DFT results

TaW2Mo in Immm (at 8 GPa) was studied in PBEsol, where its lowest ω_opt(Γ) (< 0 if imaginary) equals 157.2 cm^-1.
Within HSEsol, the (110) surface of Ni4Si in I4/m (7.7 Å film) is found to have a work function of 4.4 eV.
Within r²SCAN+rVV10, FeC6H2O4N2·2H2O in P-1 is found to have an E above hull of 147 meV atom⁻¹, a cohesion energy of 5.08 eV per atom and a theoretical density of 2.24 g/cc.
Within r²SCAN+U, with faces that a learned potential relaxed and DFT didn't, Ba4Mn5O18Rb2Te in P-3m1 (face: (1 1 6)) is found to have a formation energy of a 5 nm nanoparticle from MLIP-relaxed slabs (no DFT relaxation) of -2.143 eV per atom.
Within r2SCAN, the Al_Sc-N_O associate in cubic O3Sc2 in Ia-3 is found to have a binding energy (positive = bound) for (Al_Sc–N_O)^{4+} from Al_Sc^{0} + N_O^{4+} of 0.66 eV, a binding energy (positive = bound) for (Al_Sc–N_O)^{2+} from Al_Sc^{0} + N_O^{2+} of 0.56 eV, a binding energy (positive = bound) for (Al_Sc–N_O)^{0} from Al_Sc^{0} + N_O^{0} of 0.13 eV and a binding energy (positive = bound) for (Al_Sc–N_O)^{-} from Al_Sc^{0} + N_O^{-} of -0.14 eV.
Within r2SCAN, CTaW in P3m1 is found to have a B0 of 300 GPa.
a-In-Ge-Zr-O (cation ratio In:Ge:Zr = 70:24:6) was studied in r²SCAN+rVV10 (remark: a learned potential made the glass; this method failed its lab check; its conductivities tend to be low), where its κAF(100 K) equals 0.429 W/(m·K), its κAF(150 K) equals 0.555 W/(m·K), its κAF(200 K) equals 0.640 W/(m·K), its κAF(250 K) equals 0.697 W/(m·K), its κAF(400 K) equals 0.785 W/(m·K) and its κAF(500 K) equals 0.811 W/(m·K).
B2F8Sn in I-4 was studied in HSE06+D3, where its volume per atom equals 13 Å³ per atom.
Within r²SCAN+SOC, Cs3H9Rh2 in P63/mmc is found to have a magnitude of the valence-band spin splitting of 0.00 meV, a spin-splitting coefficient αVB of 0.00 eV Å, a spin-orbit-induced spin splitting in the conduction band of 0.00 meV and a CB spin-splitting coefficient α of 0.00 eV Å.
Within r2SCAN, Sr4Ir2Zn3 in C2/m is found to have a real part of the dielectric function at 633 nm of -2.5 and an Im(ε) at 633 nm of 11.
Ba3O6Ta in C2/m was studied in r2SCAN, where its E_f equals -2.9 eV per atom.
Mg2Y3 in P4/mmm was studied in BEEF-vdW, where its electronic density of states near the Fermi level (within about 0.2 eV) equals 1.355 states/eV per atom.